DFT results

crystal & symmetry & functional & result \\
\hline
α-thorium dicarbide & - & MACE-MPA-0 (a learned potential that was trained on PBE), at its own relaxed structure and not DFT's & unit-cell volume 189.7 Å³; number of atoms in the cell 12; volume per atom 15.81 Å³ \\
orthorhombic ZrTi$_2$Pd$_5$ & Imm2 & DFT-PBEsol & cell volume 504.3 Å³; number of atoms in the cell 32 \\
orthorhombic GdBiCr$_2$O$_8$ & Imm2 & r2SCAN+U & cell volume (Z = 2) 334.8 Å³ \\
tetragonal CoCu$_2$ & I4/mmm & MACE-MPA-0 (machine-learned potential) & unit cell volume (6 atoms) 69.74 Å³ \\